Task: estimate the r2SCAN+rVV10 result for BiY5Te4 (space group Immm).
Answer: intensity reflection coefficient at 450 nm 25 %, intensity reflection coefficient at 550 nm 20 %, intensity reflection coefficient at 633 nm 17 % and intensity reflection coefficient at 650 nm 17 %

Task: estimate the MACE-MPA-0 (machine-learned potential) result for Al3CoSc2(10-10) surface (space group P63/mmc) (film 4.5 angstroms in thickness).
Answer: E_surf 1.38 J/m²